{"compound": "AgMgSn2Te4", "space_group": "P2/m", "method": "r²SCAN+rVV10", "cell volume (8 atoms) [Å³]": 224.7, "volume per atom [Å³]": 28.09}
{"compound": "Sc₂RhO₅", "space_group": "Cc", "method": "r²SCAN", "cell volume (Z = 12) [Å³]": 1094}